{"formula": "TiSnO4", "sg": "Cm", "case": "self-trapped electron", "xc": "r2SCAN", "trapping energy [eV]": 0.29, "level below conduction band [eV]": 1.00, "distortion energy [eV]": 0.71}